Simulation summary

* Cd5Se3Te2 (R3m): DFT (r2SCAN) unit cell volume (hexagonal axes) 939.6 Å³, number of formula units Z 3
* antiperovskite Sr$_{3}$SnO: MACE-MPA-0+D3(BJ) (machine-learned potential) unit cell volume (Z = 1) 132.6 Å³